DFT results

Compound; Space group; Method; Remark; Result
BaCaMn4Bi4; Pm; HSE06 hybrid DFT; "not the ground state; doubtful: it relaxed to a cell whose proportions differ from the given one's by over 8%"; "cell volume V 299.8 Å³; number of atoms in the cell 10; volume per atom 29.98 Å³"
Ca3Ga2P4; C2/c; r2SCAN meta-GGA; -; cell volume V (36 atoms) 801.0 Å³
Zr3GeO; Cmcm; r2SCAN meta-GGA; -; "cell volume V (Z = 4) 335.7 Å³; volume per atom 16.79 Å³"
NbOI3; C2; r2SCAN+rVV10; -; cell volume V (Z = 4) 626.2 Å³
Li2BaS2; P-3m1; r2SCAN meta-GGA; -; cell volume V (Z = 1) 113.3 Å³
Ti4Mo; I4/m; DFT (PBEsol); -; cell volume V (Z = 2) 162.0 Å³
TaAl3; P63/mmc; DFT (PBEsol); -; cell volume V (Z = 2) 126.0 Å³
Hf4Co2In5; Pbam; r2SCAN meta-GGA; -; cell volume V (Z = 2) 432.7 Å³
PtGa2Cl8; C2/m; r2SCAN+rVV10; -; "cell volume V (Z = 2) 583.7 Å³; volume per atom 26.53 Å³"
Cs; Im-3m; DFT-LDA; -; cell volume V (2 atoms) 151.5 Å³
Sr2SmCu2TaO8; P4/mmm; r2SCAN+U; -; "cell volume V 177.8 Å³; number of atoms in the cell 14"
CoNi3Ge2; P4mm; r2SCAN meta-GGA; -; "cell volume V (6 atoms) 71.61 Å³; volume per atom 11.93 Å³"
Fe2O(AsO4); Pnma; r2SCAN+U; -; "cell volume V 389.4 Å³; number of atoms in the cell 32"
Fe2Co2PtNi; P4/mmm; HSE06 hybrid DFT; -; "cell volume V (6 atoms) 74.90 Å³; volume per atom 12.48 Å³"
Ga2Si2O7; C2/m; MACE-MPA-0 (machine-learned potential); -; "cell volume V 236.5 Å³; number of formula units Z 2"
TaMoGe2Si2; I41md; r2SCAN+SOC; -; cell volume V (Z = 4) 353.8 Å³
TiGeO4; I41md; r2SCAN meta-GGA; -; cell volume V (24 atoms) 238.6 Å³
Pd2Al; I4/mcm; mBEEF; -; "cell volume V 175.3 Å³; number of formula units Z 4; volume per atom 14.61 Å³"
NiWO4; P2/c; SevenNet-l3i5 (machine-learned potential); -; "cell volume V 134.9 Å³; number of formula units Z 2; volume per atom 11.24 Å³"
Heusler YAg2In; -; DFT (PBEsol); -; "cell volume V (Z = 4) 325.3 Å³; volume per atom 20.33 Å³"
LiNiSb; R-3m; r2SCAN meta-GGA; -; "cell volume V (hexagonal axes) 306.7 Å³; number of atoms in the cell 18"
CuAgHgGeS4; I-4; PET-OMat-S (machine-learned potential); -; "cell volume V 352.0 Å³; number of atoms in the cell 16; volume per atom 22.00 Å³"
LiPd2Sn; Fm-3m; DFT (PBEsol); -; "cell volume V 244.5 Å³; number of formula units Z 4; volume per atom 15.28 Å³"
LaCuOTe; P4/nmm; PET-OMAD-S+D3(BJ) (machine-learned potential); doubtful: it relaxed to a cell whose proportions differ from the given one's by over 8%; "cell volume V (Z = 2) 148.6 Å³; volume per atom 18.57 Å³"
FeNbS2Te2; P-6m2; DFT-LDA; doubtful; "cell volume V 115.5 Å³; number of atoms in the cell 6"
KRhTe2; R3m; r2SCAN meta-GGA; -; "cell volume V (hexagonal axes) 339.3 Å³; number of formula units Z 3"
Sr4CrOsTc2O12; P-1; r2SCAN meta-GGA; -; "cell volume V 242.4 Å³; number of atoms in the cell 20; volume per atom 12.12 Å³"
Hg2CuTi-type Cr2CoAl; -; PW91; doubtful; "cell volume V 188.5 Å³; number of atoms in the cell 16"
CaCu2Sn; R-3m; r2SCAN+rVV10; -; "cell volume V (hexagonal axes) 244.1 Å³; number of formula units Z 3"
B12PbSi; P4/mmm; DFT (PBE); -; "cell volume V 145.8 Å³; number of formula units Z 1; volume per atom 10.41 Å³"
Cs2YAcO4; P3m1; DFT (PBEsol); -; "cell volume V 160.5 Å³; number of atoms in the cell 8"
PdSi; Pmmn; MACE-MPA-0 (machine-learned potential); -; "cell volume V 57.07 Å³; number of formula units Z 2; volume per atom 14.27 Å³"